Computed values

When W5PtC4 (P-6m2) is calculated with r2SCAN meta-GGA, the cell volume V (10 atoms) is 114.7 Å³. We ran SevenNet-0 (machine-learned potential) on Sr3LaTa3O12 (R3m) and found that its cell volume V (hexagonal axes) is 770.5 Å³ and its number of formula units Z is 3. We ran r2SCAN meta-GGA on LaMg3 (P63/mmc) and found that its cell volume V (Z = 2) is 220.8 Å³. When spinel lithium molybdate is calculated with RPBE, the cell volume V (Z = 8) is 647.5 Å³. We ran r2SCANh on Fe2VAl (P4/mmm) and found that its cell volume V (12 atoms) is 153.2 Å³. When Ca4MgO5 (R-3m) is calculated with r2SCAN+U, the cell volume V (hexagonal axes) is 772.2 Å³, the number of formula units Z is 6 and the volume per atom is 12.87 Å³. When ZnIn2S4 (P-42m) is calculated with HSE06 hybrid DFT, the cell volume V is 170.0 Å³, the number of formula units Z is 1 and the volume per atom is 24.29 Å³. When PrTa2Si2C (P4/mmm) is calculated with r2SCAN meta-GGA, the cell volume V is 104.0 Å³, the number of atoms in the cell is 6 and the volume per atom is 17.34 Å³.